Simulation summary

niccolite (NiAs) by DFT-LDA -> unit-cell volume 54.39 Å³, number of atoms in the cell 4
Ca2LaNbO6 (R3) by mBEEF -> unit-cell volume (hexagonal axes, Z = 3) 439.5 Å³, volume per atom 14.65 Å³
AuAgS4 (P2/c) by GGA-PBEsol -> unit-cell volume 235.7 Å³, number of formula units Z 2
LiPbAt3 (P3m1) by r²SCAN+rVV10 -> unit-cell volume 206.1 Å³, number of atoms in the cell 5